First-principles data

- Na2ZnH2O (space group Cmc21, no. 36): DFT (r2SCAN) volume of the unit cell 321.4 Å³, number of atoms in the cell 24
- CuInHf2O6 (space group R3, no. 146): DFT (PBEsol) volume of the unit cell (hexagonal axes) 369.4 Å³, number of formula units Z 3
- silicon: DFT (PBE) volume of the unit cell (8 atoms) 163.7 Å³
- Bi2Se (space group P-3m1, no. 164): PBE+D3(BJ) volume of the unit cell 363.1 Å³, number of atoms in the cell 12
- Ni27Au14Ge10 (space group P-3, no. 147): DFT (r2SCAN) volume of the unit cell (51 atoms) 666.1 Å³, volume per atom 13.06 Å³
- K2CdSnS4 (space group I-42m, no. 121): PET-OMat-S (machine-learned potential) volume of the unit cell 431.0 Å³, number of atoms in the cell 16
- Ru4Pt2NiAl7 (space group P4mm): DFT (r2SCAN) volume of the unit cell 186.6 Å³, number of atoms in the cell 14, volume per atom 13.33 Å³
- RbPtH (space group P4/mmm, no. 123): r2SCAN+rVV10 volume of the unit cell 62.19 Å³, number of formula units Z 1, volume per atom 20.73 Å³
- Rh3Ga (space group Fm-3m): DFT (LDA) (remark: doubtful) volume of the unit cell 217.8 Å³, number of formula units Z 4, volume per atom 13.61 Å³
- Ba2ZnAs2 (space group Ibam, no. 72): DFT (r2SCAN) volume of the unit cell (20 atoms) 614.8 Å³
- VFe2ZnN (space group P4/mmm, no. 123): MACE-MPA-0 (machine-learned potential) (remark: not the ground state) volume of the unit cell (Z = 1) 56.12 Å³
- ordered CdSe0.5S0.5 (space group Pmc21, no. 26): hybrid DFT (HSE06) volume of the unit cell 218.0 Å³, number of atoms in the cell 8, volume per atom 27.25 Å³